Calculated properties

## C4O8N8Cl4 (No. 14)
r2SCAN+rVV10 results
average Bader volume per C atom: 5.6 Å3
average Bader volume per O atom: 15.5 Å3
average Bader volume per N atom: 9.5 Å3
average Bader volume per Cl atom: 27.0 Å3

## SrCuTaS4 (P21/m)
r2SCAN+rVV10 results
average Bader volume per Sr atom: 19.8 Å3
average Bader volume per Cu atom: 13.7 Å3
average Bader volume per Ta atom: 14.2 Å3
average Bader volume per S atom: 30.7 Å3

## Sc3SnCN (No. 164)
r2SCAN results
average Bader volume per Sc atom: 10.3 Å3
average Bader volume per Sn atom: 31.9 Å3
average Bader volume per C atom: 17.2 Å3
average Bader volume per N atom: 15.2 Å3

## CaEuP2O7 (No. 2)
r2SCAN results
average Bader volume per Ca atom: 12.1 Å3
average Bader volume per Eu atom: 18.6 Å3
average Bader volume per P atom: 2.8 Å3
average Bader volume per O atom: 15.5 Å3

## HfZrAu2Ga2 (No. 187)
r2SCAN results
average Bader volume per Hf atom: 15.0 Å3
average Bader volume per Zr atom: 14.2 Å3
average Bader volume per Au atom: 23.9 Å3
average Bader volume per Ga atom: 16.3 Å3

## BaZnGaGe2 (No. 119)
r2SCAN results
average Bader volume per Ba atom: 25.9 Å3
average Bader volume per Zn atom: 17.7 Å3
average Bader volume per Ga atom: 19.8 Å3
average Bader volume per Ge atom: 24.3 Å3

## Sr2Rh2Al (No. 15)
r2SCAN results
average Bader volume per Sr atom: 19.8 Å3
average Bader volume per Rh atom: 31.5 Å3
average Bader volume per Al atom: 13.1 Å3

## Mg5NiRh4 (No. 123)
r2SCAN results
average Bader volume per Mg atom: 5.2 Å3
average Bader volume per Ni atom: 21.5 Å3
average Bader volume per Rh atom: 24.6 Å3

## EuPdIn4 (No. 63)
r2SCAN results
average Bader volume per Eu atom: 21.6 Å3
average Bader volume per Pd atom: 22.2 Å3
average Bader volume per In atom: 24.9 Å3

## K4Pu3ZrS8 (No. 166)
r2SCAN+rVV10 results
average Bader volume per K atom: 20.7 Å3
average Bader volume per Pu atom: 21.0 Å3
average Bader volume per Zr atom: 13.5 Å3
average Bader volume per S atom: 31.6 Å3

## TiMnGa4 (No. 123)
r2SCAN results
average Bader volume per Ti atom: 10.6 Å3
average Bader volume per Mn atom: 13.2 Å3
average Bader volume per Ga atom: 20.0 Å3

## Heusler Au2MnIn
r2SCAN results
average Bader volume per Au atom: 22.0 Å3
average Bader volume per Mn atom: 12.0 Å3
average Bader volume per In atom: 16.0 Å3